BN on WSSe
functional: r²SCAN+rVV10 with HSE06 band edges
remark: this method failed a lab check: barrier for holes
VBM of WSSe relative to BN: 1.49 eV

vertical MoSi$_2$N$_4$/PtSSe heterostructure of monolayers
functional: r²SCAN+rVV10 with HSE06 band edges
remark: this method failed a lab check: barrier for holes
VBM of PtSSe relative to MoSi$_2$N$_4$: 0.006 eV

vertical ScOBr/InSe heterostructure of monolayers
functional: r²SCAN+rVV10 with HSE06 band edges
remark: this method failed a lab check: barrier for holes
VBM of InSe relative to ScOBr: 1.64 eV

vertical BiOCl/SbI$_3$ heterostructure of monolayers
functional: r²SCAN+rVV10 with HSE06 band edges
remark: this method failed a lab check: barrier for holes
VBM of SbI$_3$ relative to BiOCl: 1.73 eV

CdPSe3 on GeI2
functional: r²SCAN+rVV10 with HSE06 band edges
remark: this method failed a lab check: barrier for holes
VBM of GeI$_2$ relative to CdPSe$_3$: -0.0276 eV

vertical MoSeTe/WSe$_2$ heterostructure of monolayers
functional: r²SCAN+rVV10 with HSE06 band edges
remark: this method failed a lab check: barrier for holes
VBM of WSe$_2$ relative to MoSeTe: -0.211 eV

vertical W$_{0.75}$Mo$_{0.25}$Te$_2$/WSe$_2$ heterostructure of monolayers
functional: r²SCAN+rVV10 with HSE06 band edges
remark: this method failed a lab check: barrier for holes
VBM of WSe2 relative to W0.75Mo0.25Te2: -0.382 eV

PtSeTe on ZrNBr
functional: r²SCAN+rVV10 with HSE06 band edges
remark: this method failed a lab check: barrier for holes
VBM of ZrNBr relative to PtSeTe: -2.21 eV

vertical MoSSe/antimonene heterostructure of monolayers
functional: r²SCAN+rVV10 with HSE06 band edges
remark: this method failed a lab check: barrier for holes
VBM of antimonene relative to MoSSe: 0.697 eV

vertical WTeS/HfSeS heterostructure of monolayers
functional: r²SCAN+rVV10 with HSE06 band edges
remark: this method failed a lab check: barrier for holes
VBM of HfSeS relative to WTeS: -0.102 eV

vertical LaOBr/WS$_2$ heterostructure of monolayers
functional: r²SCAN+rVV10 with HSE06 band edges
remark: this method failed a lab check: barrier for holes
VBM of WS$_2$ relative to LaOBr: 2.07 eV

vertical PdS$_2$/HfSSe heterostructure of monolayers
functional: r²SCAN+rVV10 with HSE06 band edges
remark: this method failed a lab check: barrier for holes
VBM of HfSSe relative to PdS$_2$: 0.0317 eV

GeH on ZrNBr
functional: r²SCAN+rVV10 with HSE06 band edges
remark: this method failed a lab check: barrier for holes
VBM of ZrNBr relative to GeH: -1.89 eV

vertical BiOBr/SnSe$_2$ heterostructure of monolayers
functional: r²SCAN+rVV10 with HSE06 band edges
remark: this method failed a lab check: barrier for holes
VBM of SnSe$_2$ relative to BiOBr: 1.429 eV

PdS2 on ZrSeS
functional: r²SCAN+rVV10 with HSE06 band edges
remark: this method failed a lab check: barrier for holes
VBM of ZrSeS relative to PdS$_2$: 0.031 eV

ZrSeS on MoSeS
functional: r²SCAN+rVV10 with HSE06 band edges
remark: this method failed a lab check: barrier for holes
VBM of MoSeS relative to ZrSeS: -0.0601 eV

vertical ZrSSe/PdSe$_2$ heterostructure of monolayers
functional: r²SCAN+rVV10 with HSE06 band edges
remark: this method failed a lab check: barrier for holes
VBM of PdSe$_2$ relative to ZrSSe: 0.262 eV

vertical HfSe$_3$/ZrS$_2$ heterostructure of monolayers
functional: r²SCAN+rVV10 with HSE06 band edges
remark: this method failed a lab check: barrier for holes
VBM of ZrS$_2$ relative to HfSe$_3$: -1.253 eV

WTeS on In2Se3-oct
functional: r²SCAN+rVV10 with HSE06 band edges
remark: this method failed a lab check: barrier for holes
VBM of In$_2$Se$_3$-oct relative to WTeS: -0.650 eV

vertical MgCl$_2$/SnS heterostructure of monolayers
functional: r²SCAN+rVV10 with HSE06 band edges
remark: this method failed a lab check: barrier for holes
VBM of SnS relative to MgCl$_2$: 4.21 eV

WTe2 on phosphorene
functional: r²SCAN+rVV10 with HSE06 band edges
remark: this method failed a lab check: barrier for holes
VBM of phosphorene relative to WTe$_2$: -0.573 eV

vertical WSe$_2$/W$_{0.25}$Mo$_{0.75}$S$_2$ heterostructure of monolayers
functional: r²SCAN+rVV10 with HSE06 band edges
remark: this method failed a lab check: barrier for holes
VBM of W0.25Mo0.75S2 relative to WSe2: -0.905 eV

vertical Ca(OH)$_2$/MoTeS heterostructure of monolayers
functional: r²SCAN+rVV10 with HSE06 band edges
remark: this method failed a lab check: barrier for holes
VBM of MoTeS relative to Ca(OH)$_2$: -0.0632 eV